Computed values

crystal  space group  system  functional  remark  result
ReTe₂Cl₁₂  P1̄, no. 2  -  r2SCAN+rVV10  -  magnetic moment 0.00 μ_B/atom
Mg₂YbWO₆  R3, no. 146  -  GGA-PBEsol  -  volume per atom 11.0 Å³ per atom
Sr₂ScGaS₅  Cmc2₁, no. 36  at T = 600 K  r²SCAN  -  cubic anharmonic force as a percentage of the harmonic force at classical thermal displacements 28; percentage share of four-phonon interactions in the scattering of heat-conducting phonons 15; percent of lattice heat conduction due to interband phonon tunneling 19
Nd(NH₂SO₃)₃·2H₂O  P1̄, no. 2  -  r2SCAN+rVV10  4f levels left out  bandgap pressure coefficient αP 106 meV/GPa; theoretical band gap volume deformation potential -2.85 eV; theoretical dE_g^dir/d ln V -2.59 eV; bulk modulus B 26.8 GPa